DFT results

According to r2SCAN+U, Ni2VO3(PO4) in Cm (300 K) has an intragranular κ_lat along the a axis (grain size 100 nm) of 2.8 W/(m·K), an intragranular κ_lat along the b axis (grain size 100 nm) of 2.6 W/(m·K) and a lattice thermal conductivity along the c axis within a single 100 nm grain of 2.9 W/(m·K).